Computed values

Calculations on Rb2Pb(SeO3)2 [R-3m] with r²SCAN yield a Vzz at the Se nucleus of -33.4 ×10²¹ V/m², an EFG asymmetry parameter η at the Se site of 0.00, a Vzz at the O nucleus of 13.4 ×10²¹ V/m², an EFG asymmetry parameter η at the O site of 0.03, a magnitude of the O quadrupole coupling constant of 8.27 MHz and a max. NQR freq. (O) of 2.48 MHz.
With r2SCAN+rVV10, we obtain for Rb2Pd3S4 [Fddd] a calculated band gap of 1.4 eV.